DFT results

According to r2SCAN meta-GGA, MgTaFe4 (F-43m) has a field gradient Vzz (Mg) of 0.00 ×10²¹ V/m², a field gradient Vzz (Ta) of 0.00 ×10²¹ V/m², a field gradient Vzz (Fe) of -7.41 ×10²¹ V/m² and a field gradient's asymmetry (Fe) of 0.00. At the r2SCAN+rVV10 level, C18H8N2 (P21/c) shows a field gradient Vzz (N) of -10.1 ×10²¹ V/m², a field gradient's asymmetry (N) of 0.36, a quadrupole coupling size (N) of 4.97 MHz and a highest NQR line (N) of 4.18 MHz. At the r2SCAN meta-GGA level, Fr3RhH6 (Fm-3m) shows a field gradient Vzz (Rh) of 0.00 ×10²¹ V/m², a field gradient Vzz (H) of 1.10 ×10²¹ V/m², a field gradient's asymmetry (H) of 0.00, a quadrupole coupling size (H) of 0.076 MHz and a highest NQR line (H) of 0.057 MHz. At the r2SCAN+U level, Ti2TaO6 (P42nm) shows a field gradient Vzz (Ta) of -9.81 ×10²¹ V/m², a field gradient's asymmetry (Ta) of 0.78, a quadrupole coupling size (Ta) of 752 MHz and a highest NQR line (Ta) of 151 MHz. According to r2SCAN meta-GGA, Mg2AlB6 (Pbam) has a field gradient Vzz (Al) of 0.49 ×10²¹ V/m², a field gradient's asymmetry (Al) of 0.17, a quadrupole coupling size (Al) of 1.75 MHz and a highest NQR line (Al) of 0.522 MHz. At the r2SCAN meta-GGA level, Sr2Rh2Zn (Immm) shows a field gradient Vzz (Sr) of -6.43 ×10²¹ V/m², a field gradient's asymmetry (Sr) of 0.59, a quadrupole coupling size (Sr) of 47.4 MHz, a highest NQR line (Sr) of 7.68 MHz, a field gradient Vzz (Rh) of -9.04 ×10²¹ V/m² and a field gradient's asymmetry (Rh) of 0.37. According to r2SCAN+rVV10, C16H13CuIN2P (P-1) has a field gradient Vzz (I) of 23.8 ×10²¹ V/m², a field gradient's asymmetry (I) of 0.21, a quadrupole coupling size (I) of 395 MHz and a highest NQR line (I) of 118 MHz. According to r2SCAN meta-GGA, La2SF4 (P42/mnm) has a field gradient Vzz (La) of 7.87 ×10²¹ V/m², a field gradient's asymmetry (La) of 0.42, a quadrupole coupling size (La) of 39.2 MHz, a highest NQR line (La) of 8.25 MHz, a field gradient Vzz (S) of 1.33 ×10²¹ V/m² and a field gradient's asymmetry (S) of 0.16.